{"formula": "PbSc₃Se₄", "sg": "Pm3̄m", "xc": "LAK", "remark": "doubtful: it includes the strain energy of another functional's geometry", "mixing enthalpy with respect to Fm3̄m ScSe and Fm3̄m PbSe [meV/atom]": 181.9}